MgLu2O4 (I4/mmm) by r2SCAN+rVV10 => cell volume (Z = 2) 159.2 Å³
La2Co2S5 (Pm) by r2SCAN+rVV10 => unit cell volume (72 atoms) 1587 Å³
CsRbSnCl6 (F-43m) by DFT-PBE => cell volume (Z = 4) 1198 Å³, volume per atom 33.28 Å³
CaRh2O4 (Pnma) by DFT-r2SCAN => volume of the conventional unit cell (28 atoms) 303.2 Å³, volume per atom 10.83 Å³
Sn5Ge4Si (I-4) by GAM => unit-cell volume 618.2 Å³, number of formula units Z 2
VPtTe4 (P2/m) by rev-vdW-DF2 => volume of the conventional unit cell (6 atoms) 154.9 Å³
AgO2 (Cccm) by DFT-r2SCAN => unit cell volume 157.0 Å³, number of atoms in the cell 12
Nb6FeRh (Pm-3) by BEEF-vdW => unit cell volume 134.7 Å³, number of atoms in the cell 8, volume per atom 16.84 Å³